[MACE-MPA-0 (machine-learned potential)] CoCu5 (P4/mmm): conventional cell volume = 71.12 Å³, number of atoms in the cell = 6
[r2SCAN] Sr2PO3N (Pnma): volume of the unit cell = 390.0 Å³, number of atoms in the cell = 28, volume per atom = 13.93 Å³
[PBEsol] Sr₂Ta₃O₈ (strontium tantalum oxide) (C2/m): cell volume (26 atoms) = 370.0 Å³
[r2SCAN] ThRu₂P₂ (thorium ruthenium phosphide) (Pnma): unit-cell volume = 328.6 Å³, number of formula units Z = 4
[PET-MAD-S 1.6 (machine-learned potential)] CsSnCl₂Br (Cm): volume of the conventional unit cell (Z = 2) = 365.3 Å³
[PBEsol] RbGa3C5 (Amm2): volume of the conventional unit cell (18 atoms) = 405.5 Å³
[r2SCAN] intermetallic CaPd₄In₆ (P-6m2): cell volume V = 229.1 Å³, number of formula units Z = 1, volume per atom = 20.83 Å³
[WC] iron distannide (I4/mcm): unit cell volume = 218.4 Å³, number of atoms in the cell = 12, volume per atom = 18.20 Å³
[r2SCAN] intermetallic Cu₇Co (Fm-3m) (remark: not the ground state): cell volume = 368.3 Å³, number of atoms in the cell = 32, volume per atom = 11.51 Å³
[rigid-ion Morse (force field)] Si₂GeO₆ (C222): unit-cell volume = 268.0 Å³, number of formula units Z = 2
[r2SCAN] SrPt5As2 (Immm): conventional cell volume = 289.8 Å³, number of formula units Z = 2
[r2SCAN] intermetallic Ba₂AgAuIn (Imm2): unit cell volume (Z = 2) = 311.1 Å³, volume per atom = 31.11 Å³